Computed values

formula, symmetry, functional, average frequency of the IR-active modes [cm⁻¹]
triclinic Ca3Mn2W2O12, P1, derived from displacements and Berry phases for the dielectric response (r2SCAN+U), 228